Computed values

Q: What does r2SCAN+SOC give for VCoRhGa in F-43m?
A: The vanadium orbital moment m_orb for S ∥ a is 0.003 Bohr magnetons, the cobalt orbital moment m_orb for S ∥ a is 0.037 Bohr magnetons and the rhodium orbital moment m_orb for S ∥ a is -0.007 Bohr magnetons.

Task: estimate the r2SCAN+rVV10 result for glassy ZrO2-SiO2-BaO (molar ratio 63:23:14) (remark: a learned potential made the glass; this method failed its lab check; its conductivities tend to be low).
Answer: κAF at 100 K 0.380 W/(m K), κAF at 150 K 0.522 W/(m K), κAF at 200 K 0.622 W/(m K), κAF at 250 K 0.694 W/(m K), κAF at 400 K 0.808 W/(m K) and κAF at 500 K 0.844 W/(m K)